DFT results

At the r²SCAN level, trigonal CaLaZn₂Si₂ (space group P3̄m1) shows a colour CIELAB (L*) of 75, a colour CIELAB (a*) of -1, a colour CIELAB (b*) of 9 and a colour CIELAB (C*) of 9.
According to r²SCAN, La2MnAuC (space group P4/mmm) has a colour CIELAB (L*) of 74, a colour CIELAB (a*) of 2, a colour CIELAB (b*) of 5 and a colour CIELAB (C*) of 5.